According to HSE, Ag5Bi2O6 (space group P-31m) has a computed energy gap for one spin direction of 1.59 eV.